Computed values

Compound & Theory & Remark & Work of separation [J/m2] \\
\hline
Y$_3$Ge$_4$(001) (Cmcm)/InSe(0001) (P-6m2) junction & r²SCAN+rVV10 & this method failed a lab check: work of separation & 0.775 \\